Computed values

monoclinic Cs₂AcNpSe₄ in P2/m by r2SCAN+rVV10 => unit cell volume 289.0 Å³, number of formula units Z 1, volume per atom 36.13 Å³
trigonal YGaSeO₆ in P312 by DFT (r2SCAN) => unit cell volume (9 atoms) 103.0 Å³, volume per atom 11.44 Å³
orthorhombic Mg₂Hg₂STe₃ in Pmm2 by hybrid DFT (HSE06) => unit cell volume 253.6 Å³, number of formula units Z 1, volume per atom 31.70 Å³
triclinic Ni₁₁Ge₂O₁₆ in P-1 by r2SCAN+U => unit cell volume (Z = 1) 281.6 Å³
orthorhombic LaAlC in Cmcm by DFT (PBEsol) => unit cell volume 218.8 Å³, number of atoms in the cell 12
tetragonal La₂SnSb₂Se₃ in P4/nmm by DFT (PBEsol) => unit cell volume (16 atoms) 431.4 Å³
cubic H₈N₂ClF in F-43m by DFT (r2SCAN) => unit cell volume (48 atoms) 370.2 Å³
monoclinic Ca₂NiSi₂ in C2/m by DFT (r2SCAN) => unit cell volume (20 atoms) 402.2 Å³
tetragonal LiSr₂NTe in P4/mmm by SevenNet-l3i5 (machine-learned potential) => unit cell volume (5 atoms) 121.3 Å³, volume per atom 24.26 Å³
orthorhombic Ba₂ScBiTi₂O₉ in Cmmm by DFT (r2SCAN) => unit cell volume (Z = 2) 388.0 Å³
hexagonal NbAu₂ in P6/mmm by revTPSS => unit cell volume 50.74 Å³, number of atoms in the cell 3, volume per atom 16.91 Å³
orthorhombic Al₂NP in Amm2 by rVV10 => unit cell volume (Z = 6) 437.5 Å³, volume per atom 18.23 Å³
tetragonal HfZrGeSiO₈ in I-4 by r2SCAN+rVV10 => unit cell volume 240.8 Å³, number of formula units Z 2
tetragonal Zn₂SiGeSb₄ in I-4 by rev-vdW-DF2 => unit cell volume 467.9 Å³, number of formula units Z 2, volume per atom 29.24 Å³
monoclinic In₂Al₂P₃Sb in Cm by DFT (PBEsol) => unit cell volume 396.3 Å³, number of atoms in the cell 16
triclinic PbLa₃Mo₆O₂₄ in P1 by r2SCANh => unit cell volume (Z = 2) 1020 Å³